Calculated properties

Compound  Space group  Functional  Result
3C-silicon carbide  -  DFT-PBEsol  cell volume V (8 atoms) 83.14 Å³
ordered Pd$_{2}$Ge$_{0.5}$Si$_{0.5}$  Pmmn, orthorhombic  DFT-PBE  cell volume V (12 atoms) 178.8 Å³; volume per atom 14.90 Å³
La$_{2}$Ni$_{9}$B$_{6}$  R-3m, rhombohedral  DFT-PBE  cell volume V (hexagonal axes) 613.5 Å³; number of atoms in the cell 51; volume per atom 12.03 Å³
tetragonal thallium monoselenide  I4/mcm, tetragonal  DFT-PBE  cell volume V 487.2 Å³; number of atoms in the cell 16
L21 Cu$_{2}$MnAl  -  revPBE+D3  cell volume V (16 atoms) 196.0 Å³; volume per atom 12.25 Å³
CaAg2Si2  Pmma  DFT-r2SCAN  cell volume V (Z = 2) 191.2 Å³
RbMgN$_{3}$O$_{6}$  R3, rhombohedral  MACE-MPA-0 (machine-learned potential)  cell volume V (hexagonal axes, 33 atoms) 472.9 Å³
Na$_{2}$SnPbI$_{6}$  P4/mmm, tetragonal  PET-OMAD-S (machine-learned potential)  cell volume V (10 atoms) 465.4 Å³
CaMg$_{5}$As$_{4}$  P-3m1, trigonal  r2SCAN+rVV10  cell volume V 220.3 Å³; number of formula units Z 1
SiSn  Imm2, orthorhombic  GFN1-xTB (tight binding)  cell volume V 325.3 Å³; number of formula units Z 6
SrZn$_{2}$  P6/mmm, hexagonal  DFT (LDA)  cell volume V (Z = 1) 69.02 Å³
Zr$_{3}$TiSn  P2$_{1}$/c, monoclinic  DFT-r2SCAN  cell volume V 433.2 Å³; number of formula units Z 4